Calculated properties

compound, symmetry, case, theory, remark, result
Cs2 Mo3 O10, #15, -, r2SCAN, -, bulk modulus divided by modulus of rigidity 2.56; longitudinal wave velocity 2.83 km/s; speed of sound (transverse waves) 1.43 km/s; mean sound velocity vm 1.61 km/s; Debye temperature 178 K; minimal lattice thermal conductivity (k_min) 0.44 W/m-K
Hg3 S1 Se2, #157, -, Stillinger-Weber (force field), -, lowest zone-center optical phonon frequency (negative if imaginary) 48.25 cm^-1
cobalt mononitride, #216, -2% (110) biaxial strain, BLYP, -, atomic volume 9.8 Å^3/atom
Ir5 Mo1, #65, -, r2SCAN, -, distance from iridium to the furthest atom in its first coordination sphere 2.825 Å
Ag5 Se1, #65, -, r2SCAN, -, interband imaginary permittivity ε″ at 0.5 eV 14; interband imaginary permittivity ε″ at 0.75 eV 15; interband imaginary permittivity ε″ at 1 eV 12; interband imaginary permittivity ε″ at 1.25 eV 15; interband imaginary permittivity ε″ at 1.5 eV 18; interband imaginary permittivity ε″ at 2 eV 18
Hg1 Na4 P2, #166, -, r2SCAN+rVV10, -, average net Bader charge per Na atom 0.81 e; average net Bader charge per Hg atom -0.28 e; average net Bader charge per P atom -1.48 e
H4 Lu2 S2 Sr1, #139, "[100] axis strained by +1%, remaining dimensions unchanged", r2SCAN, without LO-TO splitting, highest Γ-point phonon frequency 1126 cm^-1
C9H7N5, #2, -, r2SCAN+rVV10, -, bulk modulus B0 14 GPa
Hg1 Pb2 S3, #71, -, LDA, -, formation energy -0.45 eV/atom
Ga12 Mn1, #204, "(001) surface, film 7.5 angstroms in thickness", r2SCAN, doubtful, γ_surf 0.57 J/m2
O6 Pr6 S7 Ti2, #11, -, r2SCAN, -, DOS effective mass md* of the conduction band 0.98 m_e; effective density of states for electrons at T = 300 K 2.5e+19 per cm³; E_CB2 − E_CB1 0.04 eV; hole effective mass mh* 1.7 m_e; DOS effective mass m*_DOS (holes) 1.6 m_e; NV (300 K) 5.3e+19 per cm³
Mg1 O2 Zn1, #12, uniaxial strain ∥ [010]: -3%, MACE-MPA-0+D3(BJ) (machine-learned potential), -, strain energy Es 6.971 meV per atom; uniaxial normal stress (compression negative) -7.798 GPa
Cs1 Cu1 S1, #63, at a temperature of 300 K, r2SCAN+rVV10, -, lattice thermal conductivity κL 1.1 W/m-K; isotopically pure lattice thermal conductivity 1.1 W/m-K; κL at 100 nm grain size 0.87 W/m-K; phonon thermal diffusivity Dph 0.90 mm²/s; ρc_v 1.20 MJ/(m³ K); heat-capacity-weighted mean anharmonic linewidth relative to frequency (%) 4.9
BaNp6F25, R-3m, -, r2SCAN+U, -, formation energy -4.03 eV/atom
As1 Br1 Cl6 Cu1, #1, -, r2SCAN+rVV10, -, DOS effective mass m*_DOS (holes) 5.0 m_e; NV (300 K) 2.8e+20 per cm³; E(VB) − E(VB−1) in the spin channel of the valence-band maximum 0.18 eV
Mg1 Pt4 Ti3, #51, -, r2SCAN, -, electron occupation of the 3d subshell per titanium atom 2.9; mean energy of the filled titanium 3d states measured from the Fermi level -2.34 eV; electron occupation of the 5d subshell per platinum atom 9.0; mean energy of the filled platinum 5d states measured from the Fermi level -4.11 eV
C9H16Cl2NO8Pr, #2, -, r2SCAN+rVV10, -, C44 8.4 GPa; C55 11.1 GPa; C66 7.0 GPa; C14 0.5 GPa; C15 -3.3 GPa; C16 1.2 GPa
V12Ge3As, Pmmm, -, r2SCAN, -, atomic volume 13.2 Å^3/atom
CaMgB14, Imma, "C on B's site, site 8h at 0 0.14 0.38", r2SCAN with HSE06 band edges, -, (+/0) donor level above the valence band 1.74 eV; (+/0) donor level below the conduction band 0.03 eV
Cd2 Ga1 Mg5, #140, -, r2SCAN, -, volumetric mass density 4.10 g cm⁻³; formation energy with respect to competing phases 43 meV per atom; cohesive energy 1.77 eV/atom; total DOS at the Fermi energy 0.35 per eV per atom
Sr2PdPt4Sb3, P-4m2, -, r2SCAN, -, electron occupation of the 5p subshell per antimony atom 3.6; mean energy of the filled antimony 5p states measured from the Fermi level -3.94 eV
melt-quenched amorphous ITZO (Zn:Sn:In = 59:24:17), -, -, r2SCAN with HSE06's shift, a learned potential made the glass, refractive index at a wavelength of 633 nm 2.106
FeNi6Cu, P4/mmm, -, r2SCAN, -, absorption cross section per unit volume of a small sphere in water from 400 to 700 nm 14 μm²/μm³; absorption cross section per unit volume of a small sphere in water from 700 to 1350 nm 3.5 μm²/μm³
Ba1 H6 Ir1 Na1, #216, conduction electrons, HSE06 with spin–orbit coupling, -, Seebeck coefficient α for a doping density of 1e+18/cm³ at 300 K -539 μV K⁻¹; Seebeck coefficient α for a doping density of 1e+19/cm³ at 300 K -342 μV K⁻¹; Seebeck coefficient α for a doping density of 1e+20/cm³ at 300 K -159 μV K⁻¹; Seebeck coefficient α for a doping density of 1e+21/cm³ at 300 K -43 μV K⁻¹